Simulation summary

- orthorhombic IrZrHf2 in No. 63: r2SCAN EFG tensor eigenvalue Vzz for Zr 9.08 ×10²¹ V/m², electric field gradient asymmetry η at the zirconium nucleus 0.75
- orthorhombic Ba2H2O in No. 72: r2SCAN+rVV10 EFG tensor eigenvalue Vzz for Ba 16.5 ×10²¹ V/m², electric field gradient asymmetry η at the barium nucleus 0.10, Ba quadrupolar coupling constant CQ (absolute value) 94.0 MHz, highest-frequency Ba NQR line 47.1 MHz, EFG tensor eigenvalue Vzz for O 1.36 ×10²¹ V/m², electric field gradient asymmetry η at the oxygen nucleus 0.34
- monoclinic CdCuGe2O6 in No. 15: r2SCAN+U EFG tensor eigenvalue Vzz for Ge -6.09 ×10²¹ V/m², electric field gradient asymmetry η at the germanium nucleus 0.03, Ge quadrupolar coupling constant CQ (absolute value) 28.9 MHz, highest-frequency Ge NQR line 4.81 MHz
- orthorhombic Mg4N2S in No. 63: r2SCAN EFG tensor eigenvalue Vzz for N -1.22 ×10²¹ V/m², electric field gradient asymmetry η at the nitrogen nucleus 0.68, N quadrupolar coupling constant CQ (absolute value) 0.603 MHz, highest-frequency N NQR line 0.555 MHz, EFG tensor eigenvalue Vzz for S -3.50 ×10²¹ V/m², electric field gradient asymmetry η at the sulfur nucleus 0.05
- CsLaTe4 in P4/nbm: r2SCAN+rVV10 EFG tensor eigenvalue Vzz for Cs -5.25 ×10²¹ V/m², electric field gradient asymmetry η at the cesium nucleus 0.00, Cs quadrupolar coupling constant CQ (absolute value) 0.436 MHz, highest-frequency Cs NQR line 0.093 MHz, EFG tensor eigenvalue Vzz for La 2.01 ×10²¹ V/m², electric field gradient asymmetry η at the lanthanum nucleus 0.00
- tetragonal RhTa3 in No. 123: r2SCAN EFG tensor eigenvalue Vzz for Rh -9.92 ×10²¹ V/m², electric field gradient asymmetry η at the rhodium nucleus 0.00
- triclinic C11H15ClN4O in No. 2: r2SCAN+rVV10 EFG tensor eigenvalue Vzz for O -16.9 ×10²¹ V/m², electric field gradient asymmetry η at the oxygen nucleus 0.10, O quadrupolar coupling constant CQ (absolute value) 10.5 MHz, highest-frequency O NQR line 3.14 MHz, EFG tensor eigenvalue Vzz for Cl 34.1 ×10²¹ V/m², electric field gradient asymmetry η at the chlorine nucleus 0.17
- TlBa6Te2I3 in C2/m: r2SCAN+rVV10 EFG tensor eigenvalue Vzz for Tl 6.52 ×10²¹ V/m², electric field gradient asymmetry η at the thallium nucleus 0.17, EFG tensor eigenvalue Vzz for Te 3.70 ×10²¹ V/m², electric field gradient asymmetry η at the tellurium nucleus 0.00
- monoclinic KH4C2PO6 in No. 4: r2SCAN EFG tensor eigenvalue Vzz for K -0.93 ×10²¹ V/m², electric field gradient asymmetry η at the potassium nucleus 0.63, K quadrupolar coupling constant CQ (absolute value) 1.36 MHz, highest-frequency K NQR line 0.724 MHz, EFG tensor eigenvalue Vzz for P -4.47 ×10²¹ V/m², electric field gradient asymmetry η at the phosphorus nucleus 0.89
- Pb2MgTeO6 in R-3: r2SCAN EFG tensor eigenvalue Vzz for Te 0.137 ×10²¹ V/m², electric field gradient asymmetry η at the tellurium nucleus 0.00, EFG tensor eigenvalue Vzz for O 9.91 ×10²¹ V/m², electric field gradient asymmetry η at the oxygen nucleus 0.01, O quadrupolar coupling constant CQ (absolute value) 6.13 MHz, highest-frequency O NQR line 1.84 MHz
- tetragonal SrCrO3 in P4/mmm: r2SCAN+U EFG tensor eigenvalue Vzz for Sr 1.96 ×10²¹ V/m², electric field gradient asymmetry η at the strontium nucleus 0.00, Sr quadrupolar coupling constant CQ (absolute value) 14.5 MHz, highest-frequency Sr NQR line 2.41 MHz, EFG tensor eigenvalue Vzz for Cr -3.24 ×10²¹ V/m², electric field gradient asymmetry η at the chromium nucleus 0.00
- KDP (monobasic potassium phosphate) in No. 122: r2SCAN EFG tensor eigenvalue Vzz for K -1.09 ×10²¹ V/m², electric field gradient asymmetry η at the potassium nucleus 0.00, K quadrupolar coupling constant CQ (absolute value) 1.59 MHz, highest-frequency K NQR line 0.793 MHz, EFG tensor eigenvalue Vzz for H 0.48 ×10²¹ V/m², electric field gradient asymmetry η at the hydrogen nucleus 0.15